First-principles data

formula  symmetry  theory  DOS(EF) [per eV per atom]
Cu3Sb  P6_3/mmc, No. 194  r2SCAN  0.24
Ge3La10Te3  P-62m, No. 189  r2SCAN  0.69
AuCa2Rh3Sn4  P-4m2, No. 115  r2SCAN  0.58
Cu5Au6Al  P2/m  r2SCAN  0.28
Ag3Cu2Pd7  Fmmm, No. 69  r2SCAN  0.51
AgCa4Sn3  P4/mmm, No. 123  r2SCAN  0.30
Ag3Ca3Mg  C2/m, No. 12  r2SCAN  0.52
HfNiPu2S5  Cmc2_1, No. 36  r2SCAN  0.088